First-principles data

NbSi6V2 in C222
functional: r2SCAN+SOC
D(E) averaged from about 0.2 eV below to about 0.2 eV above EF: 0.466 states/eV per atom

(001)-oriented CoGaMn2 surface in Imm2, outermost layer Ga, subsurface Mn
functional: r²SCAN
electron work function: 4.5 eV

CaMg9Ni3 in C2/m
functional: r²SCAN
mean atoms-in-molecules (AIM) charge on Ca: 1.30 e
mean atoms-in-molecules (AIM) charge on Mg: 1.14 e
mean atoms-in-molecules (AIM) charge on Ni: -3.86 e

GaCrF4 in C2/c
functional: r2SCAN+U
elastic constant C46: -6.2 GPa

ScAgGa in C2/m
functional: r²SCAN
Ga-site Vzz: 6.62 ×10²¹ V/m²
asymmetry parameter of the electric field gradient at Ga: 0.37
magnitude of the Ga quadrupole coupling constant: 27.4 MHz
max. NQR freq. (Ga): 14.0 MHz

CNb2P in P6_3/mmc
functional: r²SCAN
intrinsic resistivity at 300 K: 18 μΩ cm

BaIn11Mg in C2/m
functional: r²SCAN
average atomic basin volume of barium from Bader analysis: 30.7 Å3
average atomic basin volume of magnesium from Bader analysis: 7.8 Å3
average atomic basin volume of indium from Bader analysis: 29.1 Å3

GaIr2Mn in P4/mmm
functional: v2-sregTM
net magnetic moment μ: 1.0 μB per atom